Formula, Symmetry, Method, Remark, Result
Mg3Ta2Al18, Fd-3m, r²SCAN, -, magnetic moment 0.00 μB per formula unit
WTe2, "Pmn21, No. 31", rev-vdW-DF2, -, net magnetic moment 0.00 μB/formula unit
Sc6SnSe3, "P21/m, No. 11", r²SCAN, -, total magnetic moment 0.46 μB/formula unit
Sr2Mn4PbSi3, "Amm2, No. 38", HSEsol, another spin order may be lower, total spin moment 14.81 μB/formula unit
antiperovskite Co3InN, -, revPBE, -, total spin moment per formula unit 2.92 μB
Sr2Mn2OSe2F2, "I4/mmm, No. 139", HISS, -, net moment 0.00 μB/formula unit
CrNi6Sn, "P4/mmm, No. 123", r²SCAN, -, total spin moment 2.18 μB/formula unit
Sr2SnSe3, "P-3m1, No. 164", r2SCAN+rVV10, -, magnetic moment 0.00 μB/formula unit